DFT results

[DFT (PBEsol)] Th2IrGe2 (C2/m): bulk modulus = 113 GPa, modulus of elasticity in shear = 41 GPa, elastic modulus = 110 GPa